Computed values

Compound	Space group	System	Functional	Result
LaKTe2	R-3m	at a temperature of 300 K	r2SCAN+rVV10	median speed (heat carriers along the best direction) 1.1 km/s; median lifetime (heat carriers along the best direction) 15 ps
AuAsSe	Cm	at a temperature of 300 K	r2SCAN+rVV10	median speed (heat carriers along the worst direction) 0.74 km/s; median lifetime (heat carriers along the worst direction) 26 ps
α-Na2PtO3	C2/c	at 300 K	DFT (r2SCAN)	median speed (heat carriers along the best direction) 2.4 km/s; median lifetime (heat carriers along the best direction) 12 ps
gamma-triphosphorus pentanitride	Imm2	at a temperature of 600 K	DFT (r2SCAN)	median speed (heat carriers along the worst direction) 3.5 km/s; median lifetime (heat carriers along the worst direction) 8.8 ps
SrCaZnSbP	Cmc21	at 300 K	r2SCAN+rVV10	median speed (heat carriers along the best direction) 1.5 km/s; median lifetime (heat carriers along the best direction) 8.1 ps
Ga2MgTe4	I-42m	at a temperature of 600 K	r2SCAN+rVV10	median speed (heat carriers along the worst direction) 1.3 km/s; median lifetime (heat carriers along the worst direction) 25 ps
ThOTe (thorium oxytelluride)	P4/nmm	at a temperature of 300 K	r2SCAN+rVV10	median speed (heat carriers along the worst direction) 1.1 km/s; median lifetime (heat carriers along the worst direction) 12 ps
Cu2Ca3O4Cl2	I4/mmm	at a temperature of 300 K	DFT (r2SCAN)	median speed (heat carriers along the best direction) 2.5 km/s; median lifetime (heat carriers along the best direction) 2.0 ps
KZn2BO3Cl2	R32	at a temperature of 300 K	DFT (r2SCAN)	median speed (heat carriers) 1.7 km/s
Hf2La2O5Te2	I4/mmm	at a temperature of 300 K	r2SCAN+rVV10	median speed (heat carriers along the best direction) 1.9 km/s; median lifetime (heat carriers along the best direction) 18 ps
Bi2Te3 (bismuth telluride)	R3m	at a temperature of 600 K	r2SCAN+rVV10	median speed (heat carriers along the best direction) 1.1 km/s; median lifetime (heat carriers along the best direction) 15 ps
AgAsO4	C2/c	at a temperature of 600 K	DFT (r2SCAN)	median speed (heat carriers along the worst direction) 1.5 km/s; median lifetime (heat carriers along the worst direction) 9.2 ps